Computed values

Within r²SCAN+rVV10, C₁₄H₁₁DyN₂O₁₁ (P-1) is found to have a nearest neighbours (H–O) of 0.97 Å, a nearest neighbours (H–C) of 1.08 Å, a nearest neighbours (C–O) of 1.22 Å, a nearest neighbours (N–C) of 1.33 Å, a nearest neighbours (C–C) of 1.38 Å and a nearest neighbours (Dy–O) of 2.34 Å.
The point defect Oᵢ in CuGa₃As₂Te₂ (P-4m2) was studied in the study of a defect (r²SCAN+rVV10, against HSE06's band edges), where its defect's formation energy in mid-gap, under the growth that favours it equals 1.92 eV and its interstitial's formation energy in mid-gap, from its element equals -1.07 eV.
Ba₂NbSbO₆ (Pmmn) was studied in r²SCAN with spin–orbit coupling, where its valence spin splitting equals 0.00 meV, its valence spin splitting coefficient α equals 0.00 eV Å, its conduction spin splitting equals 0.00 meV and its conduction spin splitting coefficient α equals 0.00 eV Å.
Rb₂HfS₄ (Pbca) was studied in r²SCAN with spin–orbit coupling, where its valence spin splitting equals 0.00 meV, its valence spin splitting coefficient α equals 0.00 eV Å, its conduction spin splitting equals 0.00 meV and its conduction spin splitting coefficient α equals 0.00 eV Å.
Within r²SCAN with HSE06 band edges, the InGaP₂ (001)/zirconium disilicide interface (remark: this method failed a lab check: a barrier's change between two contacts on one III–V crystal; this method failed a lab check: a barrier's change between two nitrides or other such compounds on Si or Ge) is found to have an electron barrier of 0.889 eV and a hole barrier of 0.844 eV.
NaCl-type calcium monoselenide was studied in r²SCAN+rVV10, where its highest phonon frequency equals 269 cm-1, its highest longitudinal phonon frequency at gamma equals 269 cm-1, its mean phonon frequency equals 155 cm-1, its Debye temperature of the mean phonon frequency equals 297 K, its widest phonon gap equals 0 cm-1 and its zero point energy equals 28.8 meV/atom. Measurements on CaSe (Fm-3m) find a zone-centre LO phonon of 220 cm⁻¹.
Within r²SCAN, Y₂TiNbGe₂ (P-4m2) is found to have a field gradient Vzz (Y) of -2.81 ×10²¹ V/m², a field gradient's asymmetry (Y) of 0.07, a field gradient Vzz (Ti) of 1.67 ×10²¹ V/m², a field gradient's asymmetry (Ti) of 0.00, a quadrupole coupling size (Ti) of 9.97 MHz and a highest NQR line (Ti) of 2.14 MHz.
NH4Ti(C2O4)2·2H2O (P6422) was studied in r²SCAN+U+rVV10, where its Neel temperature equals 23 K, its mean field temperature equals 36 K, its Curie Weiss temperature equals -37 K, its magnon bandwidth equals 18 meV and its fastest magnon speed equals 10 km/s.
Within r²SCAN, BaCaGeO₄ (P2₁/m) is found to have a formation energy of -2.70 eV per atom.
Within PET-OMat-S (machine-learned potential), Mg₃Zn₃S₂Te₃Se (Cm) (uniaxial [010] strain of -2%) is found to have a volume of 26.9 Å³ per atom.
The neutral point defect v(Pt) (site 2 of 7) in Rh₃Pt₁₃ (Amm2) (Rh-rich case, periodic cell with 32 atoms) was studied in PET-OMAD-S (machine-learned potential), where its formation energy equals 1.15 eV.
Within r²SCAN, Hf₃GeO₈ (P-43m) is found to have an electronic permittivity by r2SCAN of 4.58.
V₄SnC₂S (P-6m2) was studied in r²SCAN with spin–orbit coupling, where its magnetic anisotropy constant equals 0.048 MJ/m³ and its magnetic anisotropy energy equals 0.015 meV per magnetic atom.
Within r²SCAN with spin–orbit coupling, zinc-blende magnesium selenide is found to have a r2SCAN gap with the coupling of 3.25 eV. Measurements on MgSe (F-43m) find a band gap of 4.05 eV (zinc blende, 300 K).
Within r²SCAN, Hf₂TiVO₈ (Pmm2) (uniaxial [010] strain of -0.8%) is found to have a volume of 12.5 Å³ per atom.
The neutral point defect Hᵢ in Ti₆BP₂ (P-62m) (27-site supercell, all Δμ = 0 relative to the elemental phases) was studied in GGA-PBEsol, where its formation energy equals -0.27 eV.
Within r²SCAN, K₄AcPu₃O₁₂ (I4/mmm) is found to have a magnetisation of 0.18 T.
The Y(Sn)–Y(Sn) pair in alpha-stannous oxide was studied in HSE, where its binding energy (positive if they attract) (Y_Sn(+1) + Y_Sn(+1) → Y_Sn–Y_Sn(+2)) equals 0.25 eV.
a film of silver (100) on indium phosphate (011) was studied in r²SCAN+rVV10, where its shortest distance across equals 2.27 Å and its interface dipole equals -1.53 eV.
stillwellite-type lead borophosphate was studied in LAK, where its median energy of the optical transitions equals 10.69 eV.
Within r²SCAN+rVV10, C₇H₅I₂O₂Re (C2/m) is found to have a distance to the next valence band of 0.04 eV.
BaFeRhO₆ (P312) (under 4.5 GPa) was studied in GGA-PBEsol (remark: doubtful), where its volume equals 13.1 Å³ per atom.
Within r²SCAN+U, SrZnCoF6 (P-31c) is found to have a rms displacement along one axis at 298 K (Sr) of 0.099 Å, a rms displacement along one axis at 298 K (Zn) of 0.099 Å, a rms displacement along one axis at 298 K (Co) of 0.098 Å and a rms displacement along one axis at 298 K (F) of 0.131 Å.
IrCo2AgAl4 (R-3m) was studied in DFT-LDA, where its volume equals 12.6 Å³ per atom.
Within PET-OMat-S (machine-learned potential), Ga4PAs3 (P-4m2) is found to have a formation energy of -0.35 eV per atom.
Within HSE, TaTiNbW4Cr (R-3m) (R-3m order with 100% unlike pairs) (remark: doubtful: it includes the strain energy of another functional's geometry) is found to have a formation energy of 0.17 eV per atom.
copper germanium sulphide (Cu₂GeS₃) (Imm2) was studied in r²SCAN, where its mean linear thermal expansion (100 K) equals 5.6 ppm/K, its mean linear thermal expansion (200 K) equals 10.2 ppm/K, its mean linear thermal expansion (300 K) equals 11.7 ppm/K, its mean linear thermal expansion (400 K) equals 12.4 ppm/K, its mean linear thermal expansion (500 K) equals 12.7 ppm/K and its mean linear thermal expansion (700 K) equals 13.1 ppm/K. Experiment gives Cu2GeS3 (high-temperature cubic, F-43m) a linear thermal expansion coefficient of 7.2 10⁻⁶/K (polycrystal).
Pt2CuIn (P4/mmm) was studied in r²SCAN with spin–orbit coupling (remark: The undoped crystal's own electrons and holes change the coefficient by 10 μV/K or more up to 10²¹ per cm³ at 300 K, up to 10²¹ at 600 K and up to 10²¹ at 900 K, and the second set's often at heavier doping and lower temperature too. Those values hang on the overlap, and on giving electrons and holes the same relaxation time), where its undoped conductivity over relaxation time (a, 300 K) equals 380 ×10¹⁸ per Ω m s, its undoped conductivity over relaxation time (a, 600 K) equals 380 ×10¹⁸ per Ω m s, its undoped conductivity over relaxation time (a, 900 K) equals 390 ×10¹⁸ per Ω m s, its undoped conductivity over relaxation time (c, 300 K) equals 700 ×10¹⁸ per Ω m s, its undoped conductivity over relaxation time (c, 600 K) equals 700 ×10¹⁸ per Ω m s and its undoped conductivity over relaxation time (c, 900 K) equals 700 ×10¹⁸ per Ω m s.
Within SG4, GaAl₄N₅ (Imm2) (remark: doubtful) is found to have a hole mass (harmonic mean over directions) of 0.895 m_e.
the AlGaAs₂ (110)/hafnium monosilicide interface was studied in r²SCAN, where its interface energy equals 1.22 J/m².
Nb₃CP (Cmcm) was studied in r²SCAN, where its elastic constant (C44) equals 98.3 GPa, its elastic constant (C55) equals 147 GPa and its elastic constant (C66) equals 147 GPa.
AgSb₄Te₇ (P-3m1) was studied in r²SCAN+rVV10, where its reflectance (450 nm) equals 70 %, its reflectance (550 nm) equals 65 %, its reflectance (633 nm) equals 64 % and its reflectance (650 nm) equals 63 %.